rhombohedral SrPbF₄ (strontium lead fluoride) (space group R3̄m, no. 166)
functional: LDA
theoretical smallest direct gap: 4.785 eV